Computed values

At the r²SCAN level, the yttrium ruthenium selenide Y$_4$RuSe$_3$ (space group Cmmm) shows a cell volume V (Z = 2) of 391.2 Å³. At the r²SCAN level, Ba$_3$VO$_3$(BO$_3$) (space group P2$_1$) shows a cell volume V of 357.7 Å³, a number of atoms in the cell of 22 and a volume per atom of 16.26 Å³. According to PBE, NaBH$_4$ (sodium tetrahydridoborate) (space group Ama2) has a cell volume V of 259.9 Å³ and a number of atoms in the cell of 24. According to r²SCAN, the indium zirconium nitride InZr$_3$N$_2$ (space group P6$_3$/mmc) has a cell volume V of 187.3 Å³, a number of formula units Z of 2 and a volume per atom of 15.61 Å³. According to PET-OMat-S (machine-learned potential), ordered Sn$_{0.5}$Ge$_{0.125}$Si$_{0.375}$ (space group R3m) has a cell volume V (hexagonal axes) of 678.9 Å³ and a number of atoms in the cell of 24. At the r²SCAN level, intermetallic RuZn (space group Pm-3m) shows a cell volume V of 27.15 Å³, a number of atoms in the cell of 2 and a volume per atom of 13.57 Å³. According to r²SCAN, Cd$_2$Mg$_2$SeTe$_3$ (space group Pmm2) has a cell volume V of 261.1 Å³, a number of formula units Z of 1 and a volume per atom of 32.64 Å³. According to r²SCAN, Ti$_3$C$_2$S$_2$ (space group R-3m) has a cell volume V (hexagonal axes, Z = 3) of 287.5 Å³. According to optB88-vdW, ZrNb2Se4Te2 (space group P3m1) has a cell volume V (Z = 1) of 230.8 Å³. At the r²SCAN level, intermetallic PuAgGa (space group P-6m2) shows a cell volume V (3 atoms) of 61.83 Å³. According to LDA, BaSnAs (space group P21/m) has a cell volume V (Z = 2) of 185.0 Å³. At the r²SCAN level, Na4Ce3PuS8 (space group R-3m) shows a cell volume V (hexagonal axes) of 1182 Å³, a number of formula units Z of 3 and a volume per atom of 24.63 Å³. At the r2SCAN+SOC level, Ti$_4$Si$_2$CN (space group P-3m1) shows a cell volume V of 100.4 Å³, a number of formula units Z of 1 and a volume per atom of 12.55 Å³. At the PBEsol level, Cs2OsO5 (space group Pnma) shows a cell volume V (32 atoms) of 572.5 Å³. According to r²SCAN, intermetallic NbCu$_4$ (space group I-4) has a cell volume V (Z = 12) of 772.2 Å³. At the r²SCAN level, intermetallic Ca$_4$Mg (space group P6$_3$/mmc) shows a cell volume V (10 atoms) of 393.3 Å³. At the r²SCAN level, Li3Bi (space group R3m) shows a cell volume V (hexagonal axes) of 1248 Å³ and a number of atoms in the cell of 60. According to r²SCAN, intermetallic AgAu$_4$ (space group Immm) has a cell volume V of 174.5 Å³ and a number of formula units Z of 2. At the r2SCAN+rVV10 level, MoSTe (space group R3m) shows a cell volume V (hexagonal axes) of 191.9 Å³ and a number of formula units Z of 3. According to MS-B86bl, the vanadium indium oxide VInO$_2$ (space group R-3m) has a cell volume V (hexagonal axes) of 160.8 Å³, a number of atoms in the cell of 12 and a volume per atom of 13.40 Å³. According to PBE, In$_4$Al$_3$GaAs$_4$Sb$_4$ (space group R3m) has a cell volume V (hexagonal axes, 48 atoms) of 1433 Å³ and a volume per atom of 29.85 Å³. At the r2SCAN+D3(BJ) level, ZrSe$_2$O$_6$ (space group P-3m1) shows a cell volume V of 141.5 Å³ and a number of formula units Z of 1. At the MACE-MPA-0 (machine-learned potential) level, intermetallic Ca$_2$RuCoSn$_4$ (space group Amm2) shows a cell volume V (Z = 2) of 350.5 Å³ and a volume per atom of 21.91 Å³. According to r²SCAN, the thallium ruthenium oxide Tl$_3$Ru$_4$O$_{14}$ (space group C2) has a cell volume V (42 atoms) of 527.5 Å³ and a volume per atom of 12.56 Å³. At the MS-B86bl level, intermetallic ZrFeRhGa (space group F-43m) shows a cell volume V (16 atoms) of 234.2 Å³. According to SevenNet-0 (machine-learned potential), the barium lead oxide Ba$_4$PbO$_5$ (space group I4/mmm) has a cell volume V of 426.7 Å³ and a number of atoms in the cell of 20. According to PET-OMAD-S+D3(BJ) (machine-learned potential), Cd$_2$Zn$_2$S$_3$Te (space group P3m1) has a cell volume V (8 atoms) of 184.9 Å³ and a volume per atom of 23.11 Å³. According to r²SCAN, the yttrium aluminum nitride YAl$_4$N$_5$ (space group R3m) has a cell volume V (hexagonal axes, 30 atoms) of 344.4 Å³. According to r2SCAN+rVV10, C$_6$H$_{12}$O$_4$ (space group P2/c) has a cell volume V (44 atoms) of 344.5 Å³. According to r²SCAN, the magnesium beryllium selenide MgBe$_2$Se$_3$ (space group Cmc2$_1$) has a cell volume V (Z = 4) of 476.9 Å³. At the PBEsol level, UPtAs2 (space group P4/nmm) shows a cell volume V of 144.7 Å³, a number of formula units Z of 2 and a volume per atom of 18.08 Å³. At the r²SCAN level, Hg$_2$Mg$_2$Se$_3$Te (space group P-4m2) shows a cell volume V of 233.9 Å³, a number of formula units Z of 1 and a volume per atom of 29.24 Å³.